Computed values

## Y3Pd4In4 [Immm]
r²SCAN results
mean Y Bader volume: 16.6 Å^3
mean Pd Bader volume: 25.1 Å^3
mean In Bader volume: 22.2 Å^3

## KAgSe(100) [P4/nmm], film 8.9 angstroms in thickness
MACE-MPA-0+D3(BJ) (machine-learned potential) results
surface energy γ: 0.58 J/m²

## NiCoCr4S8(310) [F-43m]
r²SCAN results
adsorption energy of the undissociated CH4 molecule with the r²SCAN meta-GGA: -0.17 eV

## SnF4 [I4/mmm], temperature: 300
Boltzmann equation in PET-MAD, on a structure that the potential relaxed and DFT didn't results
proportion of lattice thermal conductivity due to interband phonon tunnelling at 300 K (Boltzmann transport, machine-learned interatomic potential): 5.16 %
MLIP-BTE ratio of four-phonon to total scattering for heat-conducting modes at T = 300 K: 15.0 %
Λ50 at 300 K (phonon BTE, MLIP): 15.2 nm
MLIP lattice thermal conductivity in the a direction at 300 K from the phonon BTE: 8.43 W/mK
κ_lat along the b axis at 300 K from the phonon Boltzmann equation with a machine-learned potential: 8.43 W/mK
c-axis phonon thermal conductivity κph at T = 300 K (Boltzmann transport equation, MLFF): 1.40 W/mK

## K3LaTe2O9 [P63/mmc]
HSE results
calculated band gap: 4.75 eV

## interface between a-Si0.7Zr0.3O2 and 4H-SiC
r²SCAN results
remark: a learned potential made the glass
mass density of the insulator: 2.93 g cm⁻³
optical permittivity of the dielectric: 2.62

## Ni2Zn2Al [Imma]
r²SCAN results
⟨q_Bader⟩(Ni): -0.99 e
⟨q_Bader⟩(Zn): 0.11 e
⟨q_Bader⟩(Al): 1.75 e

## Pd5InP(100) [P4/mmm], Pd2In-terminated, with Pd3P beneath
r²SCAN results
workfunction: 4.25 eV